Computed values

At the HISS+SOC level, a (001) film of Au3Cu2 (about 13 Å thick ({111} on the underlying tetragonal axes), with Zn for the outermost Au) shows a work function of 4.6 eV.
At the r2SCAN+rVV10 level, the (0001) facet of BiHf4N2 (space group #166) shows a work function of 4.6 eV.
According to r2SCAN+D4, the (01-15) facet of Ac2Ga2Te (space group #166) has a work function of 3.1 eV.
At the r2SCAN level, the (100) surface of Y2CoB10 (space group Pbam) (ending in B over Co) shows a work function of 4.9 eV.
At the r2SCAN level, the (010) facet of Sn2Y (space group #63) (terminated by 2 Sn over Y) shows a work function of 4.7 eV.
At the LDA level, a (110) film of Zr3RuO (about 9 Å thick (on the ordered crystal's own axes)) shows a work function of 2.9 eV.
According to r2SCAN, the (20-21) facet of AcIr3Zn2 (space group #191) has a work function of 4.0 eV.
At the r2SCAN level, the (001) surface of α-WB (space group I41/amd) shows a work function of 4.6 eV.
At the PBEsol level, the (110) facet of Ag2AuBa4 (space group #12) (13.8 Å film) shows a work function of 2.4 eV.
According to r2SCAN, the (001) facet of Ag3Pt2 (space group #139) (10.3 Å film) has a work function of 4.5 eV.
At the r2SCAN level, the (101) facet of orthorhombic CoMnSi (space group #62) shows a work function of 4.4 eV.